Calculated properties

TaO$_{2}$(100)/NbAs(001) junction by r2SCAN+rVV10 => minimum interfacial distance 2.09 angstrom
monoclinic molybdenum technetium phosphide MoTc$_{2}$P$_{12}$ (No. 15) by DFT-r2SCAN => formation energy from the elements -0.40 eV per atom